DFT results

PET-OMAD-S (machine-learned potential) predicts that orthorhombic titanium monoselenide (space group No. 62) has a cell volume V (Z = 4) of 134.6 Å³.
r²SCAN predicts that Tb2Se3 (space group Fddd) has a volume of the conventional unit cell (80 atoms) of 2347 Å³.
rigid-ion Morse (force field) gives orthorhombic GeSi2O6 (space group No. 21) a volume of the conventional unit cell (Z = 2) of 268.0 Å³.
LDA gives Ga3NAs2 (space group P3m1) a cell volume (Z = 1) of 110.2 Å³.
LDA gives Pt4Ag (space group C2/m) a volume of the unit cell (Z = 2) of 149.2 Å³.
r²SCAN predicts that rhombohedral manganese aluminum tin oxide (MnAl2SnO6) (space group No. 146) has a volume of the conventional unit cell (hexagonal axes) of 298.5 Å³ and a number of atoms in the cell of 30.
r²SCAN+U+rVV10 predicts that monoclinic lead titanium oxide (Pb2TiO3) (space group No. 11) has a cell volume (Z = 8) of 776.2 Å³.
SevenNet-l3i5 (machine-learned potential) predicts that tetragonal strontium bismuth niobium oxide (Sr2BiNbO6) (space group No. 123) has a volume of the conventional unit cell (10 atoms) of 156.2 Å³ and a volume per atom of 15.62 Å³.